With HSE06, we obtain for glassy silicon lanthanum oxynitride (La/(Si+La) = 0.35, N/(N+O) = 0.08) (remark: a learned potential made the glass) a calculated gap with tail states of 5.236 eV.